Computed values

Formula  Symmetry  Theory  Result
HoAgTeS  P3m1  r2SCAN+rVV10  volume of the unit cell 107.6 Å³; number of formula units Z 1; volume per atom 26.91 Å³
ScBiO3  No. 62  PET-OMAD-S (machine-learned potential)  volume of the unit cell 258.3 Å³; number of formula units Z 4
Ag2HgZn2  I4/mmm  r2SCAN+rVV10  volume of the unit cell (10 atoms) 166.7 Å³
Ni8B3C  No. 89  DFT-PBEsol  volume of the unit cell 101.3 Å³; number of atoms in the cell 12; volume per atom 8.445 Å³
Cs3PO2S2  No. 44  PBEsol+U  volume of the unit cell 467.0 Å³; number of atoms in the cell 16; volume per atom 29.19 Å³
KGaH2  No. 63  rSCAN  volume of the unit cell (16 atoms) 288.7 Å³; volume per atom 18.04 Å³
cubic tungsten trioxide  -  DFT-PBEsol  volume of the unit cell 54.67 Å³; number of formula units Z 1; volume per atom 13.67 Å³
CsRbLi2HfSe4  No. 3  r2SCAN+D3(BJ)  volume of the unit cell 271.1 Å³; number of formula units Z 1
L12 ScIr3  -  DFT (LDA)  volume of the unit cell (4 atoms) 57.75 Å³
ZnAlAsTe  No. 31  r2SCANh  volume of the unit cell 203.5 Å³; number of formula units Z 2
Hf4ZrS5Se5  No. 156  rVV10  volume of the unit cell 364.3 Å³; number of formula units Z 1
Sr3PbO4  No. 221  DFT-r2SCAN  volume of the unit cell (8 atoms) 138.2 Å³